{"formula": "matlockite-type BaClF", "sg": "No. 129", "xc": "optB88-vdW", "unit cell volume [Å³]": 139.3, "number of atoms in the cell": 6}
{"formula": "Ti2RhPt9", "sg": "P4/mmm", "xc": "r²SCAN", "unit cell volume (12 atoms) [Å³]": 180.2}
{"formula": "hexagonal HgZnSe2 (mercury zinc selenide)", "sg": "No. 186", "xc": "Stillinger-Weber (force field)", "unit cell volume [Å³]": 202.2, "number of atoms in the cell": 8}
{"formula": "orthorhombic ZnGeSb2", "sg": "No. 33", "xc": "r2SCAN+rVV10", "unit cell volume (16 atoms) [Å³]": 449.0}
{"formula": "rhombohedral BaV(BO3)2", "sg": "No. 148", "xc": "r2SCAN+U", "unit cell volume (hexagonal axes, 30 atoms) [Å³]": 354.3}
{"formula": "cubic BaSr7Ac8Ga8Ti8O48", "sg": "No. 216", "xc": "PBE0", "unit cell volume (320 atoms) [Å³]": 3859, "volume per atom [Å³]": 12.06}
{"formula": "cubic MgPo", "sg": "No. 216", "xc": "GGA-PBEsol", "unit cell volume (8 atoms) [Å³]": 291.1}
{"formula": "Pt2Au", "sg": "I4/mmm", "xc": "optB88-vdW", "unit cell volume [Å³]": 98.80, "number of atoms in the cell": 6, "volume per atom [Å³]": 16.47}
{"formula": "trigonal BaCd2CSe", "sg": "No. 156", "xc": "GGA-PBE", "unit cell volume (Z = 1) [Å³]": 121.9}
{"formula": "Ti2AlC MAX phase", "sg": "No. 194", "xc": "GGA-PBE", "unit cell volume [Å³]": 111.9, "number of formula units Z": 2, "volume per atom [Å³]": 13.99}
{"formula": "cubic intermetallic YbPdAu4", "sg": "No. 216", "xc": "r²SCAN", "unit cell volume (Z = 4) [Å³]": 459.5}
{"formula": "calcite-type FeBO3", "xc": "r2SCAN+U", "unit cell volume (hexagonal axes) [Å³]": 270.3, "number of atoms in the cell": 30}
{"formula": "Sr4O3", "sg": "Pmmm", "xc": "r²SCAN", "unit cell volume (Z = 11) [Å³]": 1687}
{"formula": "Sr2BeO3", "sg": "C2/c", "xc": "r²SCAN", "unit cell volume (24 atoms) [Å³]": 352.6}
{"formula": "rhombohedral Hf3VSe8 (hafnium vanadium selenide)", "sg": "No. 166", "xc": "rev-vdW-DF2", "unit cell volume (hexagonal axes, 36 atoms) [Å³]": 876.5}
{"formula": "tetragonal LaMgIrSi2 (lanthanum magnesium iridium silicide)", "sg": "No. 139", "xc": "GGA-PBE", "unit cell volume (20 atoms) [Å³]": 402.2, "volume per atom [Å³]": 20.11}
{"formula": "monoclinic WMo3O8 (tungsten molybdenum oxide)", "sg": "No. 10", "xc": "LDA", "unit cell volume (12 atoms) [Å³]": 128.1, "volume per atom [Å³]": 10.67}
{"formula": "tetragonal ScHfSb (scandium hafnium antimonide)", "sg": "No. 139", "xc": "r²SCAN", "unit cell volume (12 atoms) [Å³]": 272.3, "volume per atom [Å³]": 22.69}
{"formula": "tetragonal intermetallic RhAu2Zn3", "sg": "No. 123", "xc": "r2SCAN+SOC", "unit cell volume [Å³]": 88.65, "number of atoms in the cell": 6}
{"formula": "hcp Ta", "sg": "No. 194", "xc": "GGA-PBEsol", "unit cell volume (2 atoms) [Å³]": 36.33}
{"formula": "rhombohedral intermetallic Zr2TiMo3", "sg": "No. 166", "xc": "GGA-PBE", "unit cell volume (hexagonal axes) [Å³]": 331.0, "number of formula units Z": 3, "volume per atom [Å³]": 18.39}
{"formula": "rhombohedral intermetallic Sc4GaAl3", "sg": "No. 166", "xc": "r²SCAN", "unit cell volume (hexagonal axes) [Å³]": 456.5, "number of atoms in the cell": 24}
{"formula": "cubic intermetallic NiCu2In", "sg": "No. 216", "xc": "GGA-PBEsol", "unit cell volume [Å³]": 211.0, "number of formula units Z": 4}
{"formula": "monoclinic TaNbO2S2", "sg": "No. 8", "xc": "PBE+D3(BJ)", "unit cell volume (12 atoms) [Å³]": 190.3}
{"formula": "rhombohedral B2NP", "sg": "No. 160", "xc": "MACE-MPA-0 (machine-learned potential)", "unit cell volume (hexagonal axes) [Å³]": 107.9, "number of formula units Z": 3, "volume per atom [Å³]": 8.990}
{"formula": "hexagonal intermetallic KNi2In9", "sg": "No. 191", "xc": "GGA-PBEsol", "unit cell volume [Å³]": 282.0, "number of formula units Z": 1}
{"formula": "tetragonal CdWSbO6", "sg": "No. 102", "xc": "r2SCAN+U", "unit cell volume (18 atoms) [Å³]": 219.2}
{"formula": "tetragonal ZnSnSb2 (zinc tin antimonide)", "sg": "No. 115", "xc": "r²SCAN", "unit cell volume [Å³]": 126.2, "number of formula units Z": 1}
{"formula": "orthorhombic intermetallic Ta2Ru3Co3", "sg": "No. 47", "xc": "PBE+rVV10L", "unit cell volume (Z = 1) [Å³]": 106.6}
{"formula": "Pd", "xc": "GGA-PBE", "unit cell volume [Å³]": 61.50, "number of atoms in the cell": 4, "volume per atom [Å³]": 15.37}
{"formula": "orthorhombic ThPaN3 (thorium protactinium nitride)", "sg": "No. 62", "xc": "r²SCAN", "unit cell volume [Å³]": 315.8, "number of formula units Z": 4}
{"formula": "CoTiF6", "sg": "R-3", "xc": "r2SCAN+U", "unit cell volume (hexagonal axes, Z = 3) [Å³]": 313.9}